{"formula": "Sn₄GaZnMn₆", "sg": "P6/mmm", "xc": "optB86b-vdW", "remark": "doubtful: it includes the strain energy of another functional's geometry", "formation energy from the elements [eV per atom]": 0.1}
{"formula": "PdIr₅Ti₆", "sg": "C2/m", "xc": "DFT-r2SCAN", "formation energy from the elements [eV per atom]": -0.9}
{"formula": "Sn3Ge2C", "sg": "I-4m2", "xc": "DFT (LDA)", "remark": "doubtful: it includes the strain energy of another functional's geometry", "formation energy from the elements [eV per atom]": 0.5}
{"formula": "Ni₅Ba₂Si₄", "sg": "C2/m", "xc": "DFT-r2SCAN", "formation energy from the elements [eV per atom]": -0.6}
{"formula": "AlTaGe", "sg": "I4mm", "xc": "RPA@r2SCAN", "formation energy from the elements [eV per atom]": -0.1}
{"formula": "V₂GdK₂RbO₈", "sg": "P3̄m1", "xc": "DFT-r2SCAN", "formation energy from the elements [eV per atom]": -2.8}
{"formula": "In₅Cu", "sg": "P4/mmm", "xc": "DFT-PBEsol", "formation energy from the elements [eV per atom]": 0.0}
{"formula": "MnLa₂N₄", "sg": "Pnma", "xc": "DFT-r2SCAN", "formation energy from the elements [eV per atom]": -1.2}
{"formula": "PdTeBr₂", "sg": "P1̄", "xc": "r2SCAN+rVV10", "formation energy from the elements [eV per atom]": -0.4}
{"formula": "AgPb2BrCl4", "sg": "C2/m", "xc": "r2SCAN+rVV10", "formation energy from the elements [eV per atom]": -1.2}
{"formula": "TiAl₄O₈", "sg": "C2/m", "xc": "DFT-r2SCAN", "formation energy from the elements [eV per atom]": -3.3}
{"formula": "Y₃Ba₃NaSi₆O₂₀", "sg": "Ama2", "xc": "DFT-r2SCAN", "formation energy from the elements [eV per atom]": -3.3}
{"formula": "Ni₃ZrSi₂", "sg": "C2/m", "xc": "PET-OMat-S (machine-learned potential)", "formation energy from the elements [eV per atom]": -0.8}
{"formula": "Sn4SbTe7", "sg": "P-3m1", "xc": "r2SCAN+rVV10", "formation energy from the elements [eV per atom]": -0.2}
{"formula": "K₅HF₄", "sg": "R3̄m", "xc": "vdW-DF", "remark": "doubtful: it includes the strain energy of another functional's geometry", "formation energy from the elements [eV per atom]": -2.5}
{"formula": "CrTiAs₂", "sg": "Pmc2₁", "xc": "DFT-HSE06", "remark": "doubtful: it includes the strain energy of another functional's geometry", "formation energy from the elements [eV per atom]": -0.7}
{"formula": "Ti₂CaO₂N₂", "sg": "R3̄m", "xc": "rev-vdW-DF2", "formation energy from the elements [eV per atom]": -2.4}
{"formula": "Ag₂TeSeS₂", "sg": "Cc", "xc": "r2SCAN+rVV10", "formation energy from the elements [eV per atom]": -0.1}
{"formula": "KAlTe2", "sg": "P42/m", "xc": "DFT-HSE06", "formation energy from the elements [eV per atom]": -0.9}
{"formula": "Sc₄O₄IBr₃", "sg": "Cm", "xc": "r2SCAN+D3(BJ)-ATM", "formation energy from the elements [eV per atom]": -3.1}
{"formula": "Ca₄SbTe₂Cl", "sg": "I4/mmm", "xc": "DFT-PBEsol", "formation energy from the elements [eV per atom]": -1.6}
{"formula": "InAg₃Mg₂", "sg": "Cmmm", "xc": "DFT-PBEsol", "formation energy from the elements [eV per atom]": -0.2}
{"formula": "V₂MnS₆", "sg": "C2/m", "xc": "optPBE-vdW", "remark": "doubtful: it includes the strain energy of another functional's geometry", "formation energy from the elements [eV per atom]": -0.9}
{"formula": "Al4Se3S2", "sg": "C2/m", "xc": "AM05", "remark": "doubtful: it includes the strain energy of another functional's geometry", "formation energy from the elements [eV per atom]": -0.7}